DFT results

When Mg2TcO4 (space group C2/c) is calculated with r²SCAN, the unit cell volume (Z = 4) is 300.2 Å³.

When Pd3Al2 (space group I4/mmm) is calculated with PET-OMat-S (machine-learned potential), the unit cell volume (10 atoms) is 146.8 Å³.

We ran LDA on TiNi4S4 (space group I-42m) and found that its unit cell volume is 266.0 Å³ and its number of formula units Z is 2.

We ran r2SCAN+rVV10 on half-Heusler VRuSb (space group F-43m) and found that its unit cell volume is 215.0 Å³ and its number of formula units Z is 4.

We ran MACE-MPA-0 (machine-learned potential) on Y8ON5 (space group Cmmm) and found that its unit cell volume (28 atoms) is 474.2 Å³.

We ran PBEsol on HfCoSi (space group Pnma) and found that its unit cell volume is 168.5 Å³ and its number of atoms in the cell is 12.

We ran r²SCAN on Mg5Se2Te3 (space group R3m) and found that its unit cell volume (hexagonal axes) is 916.8 Å³ and its number of formula units Z is 3.

When Ce2Ac2O7 (space group Fd-3m) is calculated with r2SCAN+rVV10, the unit cell volume (88 atoms) is 1465 Å³ and the volume per atom is 16.65 Å³.

We ran r2SCAN+rVV10 on AlTe2 (space group C2/m) and found that its unit cell volume (Z = 4) is 381.0 Å³ and its volume per atom is 31.75 Å³.

When Zr3C2 (space group R-3m) is calculated with PBEsol, the unit cell volume (hexagonal axes, Z = 3) is 228.9 Å³ and the volume per atom is 15.26 Å³.

When InGa3N4 (space group R3m) is calculated with HSE06, the unit cell volume (hexagonal axes) is 296.6 Å³ and the number of formula units Z is 3.

When CdHgCa2S4 (space group P3m1) is calculated with PBE+D3, the unit cell volume is 225.3 Å³ and the number of formula units Z is 1.